[DFT (r2SCAN)] Ra2LuReO6 [Fm-3m]: net moment m per formula unit = 0.00 μB